DFT results

monoclinic VSnAgO5 (space group C2/c, No. 15), Mössbauer hyperfine parameters of 119Sn / r2SCAN meta-GGA / Sn isomer shift δ (vs. CaSnO3 or SnO2) 0.05 mm/s / nuclear quadrupole splitting of Sn 1.45 mm/s / principal component of the electric field gradient at the tin site -17.5 ×10²¹ V/m² / ηQ(Sn) 0.13
monoclinic SnCdAg2SeS3 (space group Cm, No. 8), Mössbauer hyperfine parameters of 119Sn / r2SCAN+rVV10 / Sn isomer shift δ (vs. CaSnO3 or SnO2) 1.48 mm/s / nuclear quadrupole splitting of Sn 0.06 mm/s / principal component of the electric field gradient at the tin site -0.69 ×10²¹ V/m² / ηQ(Sn) 0.39
triclinic Sn2Ga4In3 (space group P-1, No. 2), Mössbauer hyperfine parameters of 119Sn / r2SCAN meta-GGA / Sn isomer shift δ (vs. CaSnO3 or SnO2) 2.63 mm/s / nuclear quadrupole splitting of Sn -0.45 mm/s / principal component of the electric field gradient at the tin site 5.39 ×10²¹ V/m² / ηQ(Sn) 0.30
monoclinic VSnF4 (space group C2/c, No. 15), Mössbauer hyperfine parameters of 119Sn / r2SCAN meta-GGA / Sn isomer shift δ (vs. CaSnO3 or SnO2) 4.30 mm/s / nuclear quadrupole splitting of Sn -0.57 mm/s / principal component of the electric field gradient at the tin site 6.68 ×10²¹ V/m² / ηQ(Sn) 0.48
rhombohedral SnMn3Br8 (space group R-3m, No. 166), Mössbauer hyperfine parameters of 119Sn / r2SCAN+rVV10 / Sn isomer shift δ (vs. CaSnO3 or SnO2) 4.29 mm/s / nuclear quadrupole splitting of Sn -0.18 mm/s / principal component of the electric field gradient at the tin site 2.20 ×10²¹ V/m² / ηQ(Sn) 0.00
orthorhombic SnSm2S5 (space group Pbam, No. 55), Mössbauer hyperfine parameters of 119Sn / r2SCAN meta-GGA / Sn isomer shift δ (vs. CaSnO3 or SnO2) 1.22 mm/s / nuclear quadrupole splitting of Sn -0.26 mm/s / principal component of the electric field gradient at the tin site 2.94 ×10²¹ V/m² / ηQ(Sn) 0.69
tetragonal SnPt2SrSi (space group P4/nmm, No. 129), Mössbauer hyperfine parameters of 119Sn / r2SCAN meta-GGA / Sn isomer shift δ (vs. CaSnO3 or SnO2) 1.81 mm/s / nuclear quadrupole splitting of Sn 1.07 mm/s / principal component of the electric field gradient at the tin site -12.9 ×10²¹ V/m² / ηQ(Sn) 0.00
monoclinic SnRuCa4 (space group C2/c, No. 15), Mössbauer hyperfine parameters of 119Sn / r2SCAN meta-GGA / Sn isomer shift δ (vs. CaSnO3 or SnO2) 1.87 mm/s / nuclear quadrupole splitting of Sn -0.69 mm/s / principal component of the electric field gradient at the tin site 8.18 ×10²¹ V/m² / ηQ(Sn) 0.38
K2NpSnS4 (space group P2/m), 119Sn Mössbauer spectrum / r2SCAN+rVV10 / Sn isomer shift δ (vs. CaSnO3 or SnO2) 3.87 mm/s / nuclear quadrupole splitting of Sn -0.13 mm/s / principal component of the electric field gradient at the tin site 1.50 ×10²¹ V/m² / ηQ(Sn) 0.31
tetragonal Sn2In2Sr (space group I4/mmm, No. 139), Mössbauer hyperfine parameters of 119Sn / r2SCAN meta-GGA / Sn isomer shift δ (vs. CaSnO3 or SnO2) 2.43 mm/s / nuclear quadrupole splitting of Sn 1.19 mm/s / principal component of the electric field gradient at the tin site -14.4 ×10²¹ V/m² / ηQ(Sn) 0.00
monoclinic SnCs4GeS6 (space group Cm, No. 8), Mössbauer hyperfine parameters of 119Sn / r2SCAN+rVV10 / Sn isomer shift δ (vs. CaSnO3 or SnO2) 1.29 mm/s / nuclear quadrupole splitting of Sn 1.32 mm/s / principal component of the electric field gradient at the tin site 13.8 ×10²¹ V/m² / ηQ(Sn) 0.98
tetragonal Sn2Ca4N (space group I41/amd, No. 141), Mössbauer hyperfine parameters of 119Sn / r2SCAN meta-GGA / Sn isomer shift δ (vs. CaSnO3 or SnO2) 2.02 mm/s / nuclear quadrupole splitting of Sn 2.01 mm/s / principal component of the electric field gradient at the tin site -24.2 ×10²¹ V/m² / ηQ(Sn) 0.10